Calculated properties

At the r2SCAN+rVV10 with HSE06 band edges level, Nb replacing Zr (Nb$_\text{Zr}$) in 1T-S$_2$Zr shows an ε(+1/0) − E$_v$ of 1.12 eV, an E$_c$ − ε(+1/0) of 0.56 eV, an ε(0/-1) − E$_v$ of 1.40 eV and an E$_c$ − ε(0/-1) of 0.28 eV.
According to HSE06 hybrid DFT, N replacing Te (N$_\text{Te}$) in BeTe$_2$Zn (space group Pmn2$_1$, orthorhombic) (2a site at (0, 0.39, 0.27)) has an ε(0/-1) − E$_v$ of 0.06 eV and an E$_c$ − ε(0/-1) of 2.56 eV.